Calculated properties

[PBEsol] TiHfAu in P-3m1, no. 164 (remark: doubtful): 300 K lattice-scattering resistivity in the basal plane = 107.4 micro-ohm cm, phonon resistivity ρph parallel to c at T = 300 K = 88.59 micro-ohm cm, λep = 0.982, electron MFP at 300 K = 1.393 nm
[r2SCAN] Ta2Zr2VN5 in P-6m2, no. 187, constrained to the Ta2Nb2VN5 lattice: 300 K lattice-scattering resistivity in the basal plane = 27.33 micro-ohm cm, phonon resistivity ρph parallel to c at T = 300 K = 113.3 micro-ohm cm, λep = 0.410, electron MFP at 300 K = 5.435 nm
[r2SCAN] TiV3C2P2 in P3m1, no. 156: 300 K lattice-scattering resistivity in the basal plane = 28.25 micro-ohm cm, phonon resistivity ρph parallel to c at T = 300 K = 21.71 micro-ohm cm, λep = 0.291, electron MFP at 300 K = 7.212 nm
[r2SCAN] BaNiCu2 in R-3m, no. 166: 300 K lattice-scattering resistivity in the basal plane = 9.331 micro-ohm cm, phonon resistivity ρph parallel to c at T = 300 K = 38.97 micro-ohm cm, λep = 0.229, electron MFP at 300 K = 10.83 nm
[r2SCAN] ZrRuAg2 in P4/mmm: 300 K lattice-scattering resistivity in the basal plane = 16.96 micro-ohm cm, phonon resistivity ρph parallel to c at T = 300 K = 12.91 micro-ohm cm, λep = 0.085, electron MFP at 300 K = 34.25 nm
[r2SCAN] SrPdSn3 in I4mm, no. 107: 300 K lattice-scattering resistivity in the basal plane = 21.38 micro-ohm cm, phonon resistivity ρph parallel to c at T = 300 K = 32.94 micro-ohm cm, λep = 0.429, electron MFP at 300 K = 8.825 nm